Computed values

| Crystal | Symmetry | Case | Theory | Remark | E_f [eV] | observed |
|---|---|---|---|---|---|---|
| benitoite-type barium zirconium silicate | - | neutral Va(Ba) center, Ba-rich regime | r²SCAN | - | 11.62 | - |
| Rb2ThSnS4 | P2/m | neutral S vacancy (next to 1 Sn and 2 Th), 32-atom cell, from the pure elements | r²SCAN+SOC | - | 4.41 | - |
| Y3NTe3 | P2_1/c | neutral Va(N) center, N-rich regime | r²SCAN+rVV10 | - | 4.65 | - |
| TiZrHf2O8 | C2/m | neutral Va(O) center (next to 1 Hf, 1 Ti and 1 Zr), 36-atom supercell, elemental reference states | GGA-PBEsol | - | 6.44 | - |
| TiRb2Si6O15 | Cc | neutral Va(O) center, O-rich regime | r²SCAN | - | 5.43 | - |
| NbPdCu4 | F-43m | neutral Pd vacancy, 24-atom cell, from the pure elements | PET-MAD-S 1.6 (machine-learned potential) | - | 3.63 | - |
| NiMo2Ti3 | P4/mmm | neutral Va(Mo) center, 24-atom supercell, elemental reference states | GGA-PBEsol | - | 1.96 | - |
| Sn2CuAu | P-3m1 | neutral Va(Au) center (next to 2 Au and 6 Sn), 36-atom supercell, elemental reference states | r²SCAN+D3(BJ)-ATM | - | 0.54 | - |
| Ni8LaP2 | C2/m | neutral Va(Ni) center (next to 9 Ni and 1 P), 33-atom supercell, elemental reference states | GGA-PBEsol | - | 1.64 | - |
| strontium scandate | Cmcm | neutral Va(O) center (next to 4 Sc), 42-atom supercell, elemental reference states | HSE | doubtful: it includes the strain energy of another functional's geometry | 6.68 | - |
| Co2BaGe2 | I4/mmm | neutral Va(Co) center, Co-rich regime | r²SCAN | - | 0.49 | - |
| SrMg8Zn4 | C2/m | neutral Zn vacancy, 26-atom cell, from the pure elements | r²SCAN+SOC | doubtful: it includes the strain energy of another functional's geometry | 1.13 | - |
| Rh2CoAl4 | P4/mmm | neutral Ar interstitial, 28-atom cell, from the pure elements | MS1 | doubtful: it includes the strain energy of another functional's geometry | 6.04 | - |
| Ca2K2PAs | P4mm | neutral Va(Ca) center, 24-atom supercell, elemental reference states | r²SCAN+D3(BJ)-ATM | doubtful: it includes the strain energy of another functional's geometry | 4.51 | - |
| Si7C5 | Pm | neutral Si vacancy (site 7 of 7), 24-atom cell, C-rich | PET-OMAD-S (machine-learned potential) | - | 1.58 | - |
| GaAgY | C2/m | neutral Va(Y) center, Y-rich regime | r²SCAN | - | 3.22 | - |
| MgTi3N4 | C2/m | neutral N vacancy, N-rich | r²SCAN | - | 3.39 | - |
| Y2Pt5Cu5 | Pmmm | neutral Pt-on-Y antisite (6-fold site), 24-atom cell, from the pure elements | HSE | doubtful: it includes the strain energy of another functional's geometry | 3.66 | - |
| iron monoboride | Cmcm | neutral Va(B) center, B-rich regime | r²SCAN | - | 0.74 | - |
| Al3CuLa | I4mm | neutral Va(La) center, La-rich regime | r²SCAN | - | 4.57 | - |
| Hf3Nb4C2N5 | Cm | neutral Hf vacancy (site 2 of 3), 42-atom cell, from the pure elements | PET-MAD-S 1.6 (machine-learned potential) | - | 3.10 | - |
| La2Ir4CuSi3 | P-4m2 | neutral Ir vacancy (site 2 of 3), 30-atom cell, from the pure elements | GGA-PBEsol | - | 2.61 | - |
| Cu3Ti2 | P4/nmm | neutral Va(Ti) center, Ti-rich growth conditions, 2c site at fractional coordinates (0.25, 0.25, 0.65) | r²SCAN | - | 2.36 | - |
| hexagonal close-packed zirconium | - | neutral Va(Zr) center, Zr-rich regime | r²SCAN | - | 2.29 | Zr (β (bcc), Im-3m): vacancy formation energy = 1.75 eV |